Simulation summary

Formula; Symmetry; Theory; Remark; Result
intermetallic Gd₅Rh₁₁; F4̄3m, No. 216; r2SCAN; the magnetic order is undecided; magnetic moment 34.80 μB/formula unit
mercury tin fluoride Hg₂SnF₆; C2/m, No. 12; r2SCAN+rVV10; -; magnetic moment 0.00 μB/formula unit
K3BiO4; P2/c; r2SCAN; -; total magnetic moment 0.00 μB/formula unit
ZnAlAsS; Pmn21; r2SCAN; -; net moment 0.00 μB/formula unit
Li₄Ni₃Mn₃Te₂O₁₆; Cm, No. 8; r2SCAN+U; -; magnetic moment 5.00 μB/formula unit
Ba₂V₂Se₂OF₂; I4/mmm, No. 139; HSE06; not the ground state; net moment 6.00 μB per formula unit
zirconium niobium rhenium sulfide ZrNb₂ReS₈; P3m1, No. 156; r2SCAN+SOC; doubtful: the cells may be in different spin or electronic states, so their differences needn't come from the stated change; magnetic moment 0.32 μB/formula unit
Ba₃La₂Ge₂Se₄; R3̄m, No. 166; r2SCAN+rVV10; -; net magnetic moment per formula unit 0.00 μB